| formula | space group | method | optical dielectric constant (real part, 633 nm) | imaginary permittivity ε″ at 633 nm |
|---|---|---|---|---|
| Ba1 Cd1 P1 Sb1 Yb1 | Cmc2<sub>1</sub>, No. 36 | r²SCAN+rVV10 | 13 | 5.0 |
| F6 Fr2 Rb1 Zn1 | Fm-3m, No. 225 | r²SCAN | 2.5 | 0.02 |
| Al1 Ge1 Sc1 | Pnma, No. 62 | r²SCAN | 0.27 | 21 |
| Ag3 Bi3 Se8 Sn1 | R-3m, No. 166 | r²SCAN+rVV10 | 32 | 14 |
| Ga3 La2 Mg1 Rh4 | P-4m2, No. 115 | r²SCAN | 1.3 | 20 |
| Ag1 Ga1 In1 | F-43m, No. 216 | r²SCAN | -35 | 29 |
| Ag3 Sc3 Zr2 | Immm, No. 71 | r²SCAN | -5.0 | 15 |
| Au1 Mn3 Ti4 | P4/mmm, No. 123 | r²SCAN | 5.5 | 23 |
| B4 Fe3 | Immm, No. 71 | r²SCAN | 4.6 | 18 |
| B1 Pd6 Sc2 | P4/mmm, No. 123 | r²SCAN | 6.7 | 33 |
| Mo1 Pt3 | Pmmn, No. 59 | r²SCAN | 4.1 | 47 |
| Ga1 Mg1 Sm1 | P-62m, No. 189 | r²SCAN | -1.7 | 28 |
| Ag1 Zr2 | C2/m, No. 12 | r²SCAN | -0.18 | 25 |
| Ga2 La5 Rh1 | Pbam, No. 55 | r²SCAN | -3.0 | 20 |
| Ag2Ga2Al3 | P-1 | r²SCAN | -28 | 25 |
| Cu2 Mg8 Rh1 | C2/m, No. 12 | r²SCAN | -11 | 17 |